Calculated properties

Crystal  Space group  Case  Theory  Remark  Result
orthorhombic CuC4N3  Ima2  -  DFT (LDA)  doubtful  m_e* 2.25 m0
monoclinic Ag2Ga2SeS3  C2  S-on-Se antisite, in the growth that favours it most  r2SCAN with HSE06 band edges  -  defect formation energy of the 0 charge state for E_F at the valence band edge 0.00 eV
trigonal Y3AgAl3Ge2  P31m  neutral Y monovacancy, 27-atom cell, from the pure elements  DFT (LDA)  doubtful: it includes the strain energy of another functional's geometry  energy of formation 2.99 eV
monoclinic Ag2HgGeTeSe3  Cm  -  r2SCAN+rVV10  without LO-TO splitting  highest-frequency Γ mode without LO–TO splitting 271 1/cm
monoclinic BaAgNiF6  C2  -  r2SCAN+U and HSE06  -  static dielectric constant 9.0
Ti6SiC4  Cmcm  -  DFT (r2SCAN)  -  ρλ figure of merit along the worst transport axis 34.9 ×10⁻¹⁶ Ω m²
HfZrSi  Ima2  -  hybrid DFT (HSE06)  -  cell volume per atom 19.0 Å³ per atom
monoclinic Ag4Zn6F19  C2  -  DFT (r2SCAN)  -  fractional change in magnetic moment per fractional change in volume -0.01; bulk modulus (K) 67.2 GPa